## Pb2MnCl6 (P42/mnm)
r2SCAN+U+rVV10 results
energy separation to the next valence band of the same spin: 0.00 eV

## Ga₇AlTe₃Se₅ (P3m1), +1.5% (0001) biaxial strain
r2SCAN+D3(BJ) results
cell volume per atom: 27.3 A^3/atom

## cubic GaP(110)/tetragonal Si₃Ge(112) [diamond structure (110)] junction, lattice match 3
hybrid DFT (HSE06) results
remark: this method missed its lab check
valence-band offset (GaP minus Si₃Ge): -0.68 eV
conduction-band offset (GaP minus Si₃Ge): 0.70 eV

## HfO2 (Pca21), F on O's site next to a vacancy of Hf
DFT (r2SCAN) results
remark: F_O–v_Hf(-5) may not be converged; F_O–v_Hf can rearrange into a lower defect; v_Hf(-4) may not be converged; v_Hf can rearrange into a lower defect
Eb for F_O⁻ + V_Hf⁴⁻ ⇌ (F_O–V_Hf)⁵⁻ (energy released on pairing): 0.59 eV

## InAl3Ga3P4Sb3 (Cm), +1.5% biaxial strain in the (001) plane
DFT (r2SCAN) results
min. optical phonon freq. at Γ (imag. as negative): 42.42 cm^-1

## Sr₂Pd₃PtSi₄ (P-4m2)
DFT (r2SCAN) results
K0: 103 GPa

## o-SiP, Ge-on-P substitution (Ge_P), Wyckoff site 4a, (x, y, z) = (0, 0.0, 0.64), atomic chemical potentials minimizing the defect formation energy
r2SCAN+rVV10 with HSE06 band edges results
E_f(q = +1, EF = E_VBM): 1.80 eV
E_f(q = 0, EF = E_VBM): 1.41 eV
E_f(q = -1, EF = E_VBM): 1.94 eV

## NdRh₂P₂ (P4/nmm), (101) facet, terminated by P over Rh
DFT (r2SCAN) results
vacuum work function: 4.43 eV

## AuCuAgIn₄ (P1)
hybrid DFT (HSE06) results
remark: doubtful: it includes the strain energy of another functional's geometry
mixing enthalpy with respect to C2/m AuAg₂In₄ and C2/m AuCu₂In₄: 11.72 meV/atom

## CoCmO₃ (R-3c)
hybrid DFT (HSE06) results
calculated lowest direct bandgap: 2.67 eV
bandgap calculated with spin–orbit coupling (SOC): 2.13 eV

## Fe₃Co₄Ge (P4/mmm), external pressure of 2 GPa
DFT-PBEsol results
min. optical phonon freq. at Γ (imag. as negative): 130.7 cm^-1

## K₆Br₅Cl (C2/m)
r2SCAN+rVV10 results
electric field gradient (EFG) Vzz at chlorine nuclei: 0.06 ×10²¹ V/m²
EFG asymmetry parameter η at the Cl site: 0.15
absolute value of the nuclear quadrupole coupling constant of chlorine: 0.119 MHz
frequency of the uppermost Cl NQR line: 0.060 MHz